First-principles data

formula; symmetry; case; theory; result
CuAlxFe1−xS2 (x = 0.5); I-42d; random solid solution; r2SCAN; mean sizes of spin moments in atomic spheres (Fe) 3.41 μB
CdxV1−xS (x = 0.75); P6_3mc; random solid solution; r2SCAN+rVV10; mean sizes of spin moments in atomic spheres (V) 2.29 μB
Fe3B0.75C0.25; Pnma; random solid solution; r2SCAN; "mean sizes of spin moments in atomic spheres (Fe) 2.47 μB; mean sizes of spin moments in atomic spheres (B) 0.21 μB; mean sizes of spin moments in atomic spheres (C) 0.16 μB"
(NbxFe1−x)2O5 (x = 0.9375); C2/c; random solid solution; r2SCAN; mean sizes of spin moments in atomic spheres (Fe) 1.95 μB
Co0.746Rh0.254; Fm-3m; random alloy; r2SCAN; "mean sizes of spin moments in atomic spheres (Co) 2.06 μB; mean sizes of spin moments in atomic spheres (Rh) 0.86 μB"
Fe0.5Ta0.5B; Cmcm; random alloy; r2SCAN; mean sizes of spin moments in atomic spheres (Fe) 2.43 μB
CoxFe1−xAl (x = 0.233); Pm-3m; random solid solution; r2SCAN; "mean sizes of spin moments in atomic spheres (Co) 0.32 μB; mean sizes of spin moments in atomic spheres (Fe) 1.96 μB"
TixV1−xAu4 (x = 0.75); I4/m; random solid solution; r2SCAN; "mean sizes of spin moments in atomic spheres (Ti) 0.08 μB; mean sizes of spin moments in atomic spheres (V) 2.34 μB"
BaCrxCo1−xP2O7 (x = 0.25); P-1; random solid solution; r2SCAN+U; "mean sizes of spin moments in atomic spheres (Co) 2.59 μB; mean sizes of spin moments in atomic spheres (Cr) 3.12 μB"
LaGdO3; Ia-3; random solid solution; r2SCAN; mean sizes of spin moments in atomic spheres (Gd) 6.86 μB
LuGdO3; Ia-3; random alloy; r2SCAN; mean sizes of spin moments in atomic spheres (Gd) 6.84 μB